Simulation summary

crystal, symmetry, system, theory, remark, result
ZrCo4Ge6, I-42m, -, r2SCAN meta-GGA, -, net spin moment 0.11 μB/atom
HgLi2Br4, "I-42m, tetragonal", 0.5 GPa, r2SCAN meta-GGA, -, static dielectric constant 6.5
Ca2NF, "R-3m, rhombohedral", -, r2SCAN meta-GGA, -, occupation n_2p per N atom 4.9; VBM-referenced center of mass of the occupied N 2p partial DOS -0.50 eV; occupation n_2p per F atom 5.8; VBM-referenced center of mass of the occupied F 2p partial DOS -6.28 eV
PtMo5, "Cmmm, orthorhombic", in the V5Pt lattice, PET-OMat-S (machine-learned potential), without LO-TO splitting, highest phonon wavenumber at q = 0 (without LO–TO splitting) 313 cm-1
SnAu3La2Ge4, "P-4m2, tetragonal", -, r2SCAN meta-GGA, -, zz component of the La electric-field-gradient tensor in its principal axis system -1.54 ×10²¹ V/m²; EFG asymmetry (La) 0.53; magnitude of CQ(La) 7.69 MHz; highest nuclear quadrupole resonance frequency of lanthanum 1.60 MHz; zz component of the Sn electric-field-gradient tensor in its principal axis system -19.1 ×10²¹ V/m²; EFG asymmetry (Sn) 0.00
CaCuSn2, Cmcm, -, r2SCAN meta-GGA, -, reflection dip wavelength λ_dip 530 nm; R at the reflectance dip 52 %
orthorhombic Bi2TeO6(111) grown on hexagonal BN(0001), -, -, r2SCAN+rVV10, -, interfacial work of separation 0.352 J m-2; shortest nearest-neighbour distance across the interface 2.56 angstrom; interfacial dipole 0.357 eV
CdI2-type NiO2, -, starting from the C2/m structure, RPA@r2SCAN, -, E − E(P-3m1) -0.08 meV per atom
BaB12H12, P31c, at 300 K, r2SCAN meta-GGA, -, cubic force at classical thermal amplitudes (% of harmonic) 15
HPbSeBr, "C2/m, monoclinic", -, DFT-LDA, doubtful: it includes the strain energy of another functional's geometry, ΔEf -0.55 eV atom⁻¹
Rb7LiO4, P-43m, -, DD-RSH-CAM, -, calculated bandgap energy 4.02 eV
TiGeWO6, "Cc, monoclinic", -, r2SCANh, -, calculated bandgap energy 2.01 eV
D023 Ag3Mg, -, "(100) surface, film 4.1 angstroms in thickness", DFT (PBEsol), doubtful, DOS near EF (about ±0.2 eV) 0.455 states/eV per atom
PtIrSi4, "I4_1/amd, tetragonal", -, r2SCAN meta-GGA, "metallic, and in good metals electrons carry most of the heat", Pugh's ratio B/G 4.89; longitudinal sound velocity vL 5.14 km/s; transverse wave speed cT 2.06 km/s; average sound velocity 2.33 km/s; Debye temperature θD 278 K; minimum phonon thermal conductivity 0.83 W/m-K
Pt3B, P6322, -, r2SCAN meta-GGA, -, "crystallographic density Dx 18.12 g cm⁻³; mean nearest-neighbor separation 2.121 angstrom; unit-cell parameter a 5.070 angstrom; unit-cell parameter c 4.908 angstrom; ⟨dNN⟩ (Pt site, 2-fold coordination) 2.121 angstrom"
NiFe5Hf6, "Immm, orthorhombic", -, mBEEF, doubtful: it includes the strain energy of another functional's geometry, ΔEf -0.34 eV atom⁻¹
RbBaMnO4, Pnma, -, r2SCAN+U, -, ΔEf -2.24 eV atom⁻¹
WCe3O6Cl3, "P6_3/m, hexagonal", -, r2SCAN+U, -, atomic volume 15.9 Å^3/atom
ScNiCsF6, "Imma, orthorhombic", -, r2SCAN+U, -, ⟨q_Bader⟩(Cs) 0.95 e; ⟨q_Bader⟩(Ni) 1.51 e; ⟨q_Bader⟩(Sc) 2.25 e; ⟨q_Bader⟩(F) -0.78 e
Pb2Zn2Se3Te, Pm, -, DFT (PBEsol), -, lowest zone-center optical phonon frequency (negative if imaginary) 30.57 cm-1
Zn5Au2Rh, "I4/mmm, tetragonal", -, r2SCAN meta-GGA, -, ΔEf -0.28 eV atom⁻¹
Ba5Nb2O9(O2), C2/c, -, HSE06 hybrid DFT, -, net spin moment 0.00 μB/atom
FeMgY, "C2/m, monoclinic", -, r2SCAN meta-GGA, -, ρλ product along the least favorable axis 29.1 ×10⁻¹⁶ Ω m²; current spin polarisation P 27 %
PbBiSbO6, P312, -, r2SCAN meta-GGA, -, transverse elastic wave velocity in the polycrystal 2.324 km/s; Debye temperature from elastic constants 311.2 K
Li3Tl3CdCl8, R-3m, -, r2SCAN+rVV10, -, conduction-band effective mass 0.44 m0
ScK5O4, "Pmmn, orthorhombic", -, r2SCAN meta-GGA, -, atomic volume 20.7 Å^3/atom
ordered SrSe0.25S0.75, "Cmmm, orthorhombic", -, HSE06+BSE, -, refractive index at 589 nm including excitonic effects 2.391
AgMg2Ge2, "P4/mbm, tetragonal", -, r2SCAN meta-GGA, -, plasma frequency 5.31 eV; root-mean-square Fermi velocity 8.52 ×10⁵ m/s; product of electrical resistivity ρ and carrier mean free path λ 16.0 ×10⁻¹⁶ Ω m²; smallest intraband plasma frequency 4.46 eV; maximum plasma frequency 6.68 eV; resistivity scaling figure of merit ρλ for the best axis 10.8 ×10⁻¹⁶ Ω m²
diopside (MgCaSi2O6), "C2/c, monoclinic", "O-site N, 8f site at (0.15, 0.02, 0.0)", r2SCAN with HSE06 band edges, -, number of singly occupied orbitals in the +3 charge state 0.00; number of singly occupied orbitals in the +2 charge state 1; number of singly occupied orbitals in the +1 charge state 0.00; number of singly occupied orbitals in the 0 charge state 1; number of singly occupied orbitals in the -1 charge state 0.00
SrNb2O6, C2/m, "(10-1) surface, ending in O over O and Nb", r2SCAN meta-GGA, -, surface energy 0.64 J m-2
Ni5Ta, "Cmmm, orthorhombic", -, BEEF-vdW, -, DOS near EF (about ±0.4 eV) 0.867 states/eV per atom
CrBaNaF6, "P312, trigonal", -, r2SCAN+U, -, saturation magnetisation μ_0M_s 0.24 T